| Compound | Symmetry | Theory | Result |
|---|---|---|---|
| tetragonal Li-La compound Li3La | P4/mmm | PET-OMAD-S (machine-learned potential) | unit-cell volume 107.5 Å³; number of formula units Z 1 |
| tetragonal magnesium yttrium nickel silicide MgY2Ni4Si3 | P-4m2 | SevenNet-l3i5 (machine-learned potential) | unit-cell volume 155.5 Å³; number of formula units Z 1 |
| thenardite-type Ag2SO4 | - | r2SCAN+D4 | unit-cell volume 754.3 Å³; number of formula units Z 8; volume per atom 13.47 Å³ |
| Na2YScTe4 | P2/m | PBEsol | unit-cell volume 235.2 Å³; number of formula units Z 1; volume per atom 29.40 Å³ |
| monoclinic Ni-In-Bi compound Ni3In2Bi2 | C2/m | r²SCAN | unit-cell volume (Z = 2) 274.0 Å³ |
| orthorhombic Cs2NiPo2 | Immm | r²SCAN | unit-cell volume 401.0 Å³; number of formula units Z 2; volume per atom 40.10 Å³ |
| CaAg2Zn2 | I4/mmm | r²SCAN | unit-cell volume (10 atoms) 200.1 Å³ |
| hexagonal MoGe3P5 | P63/mmc | r²SCAN | unit-cell volume 744.1 Å³; number of atoms in the cell 36 |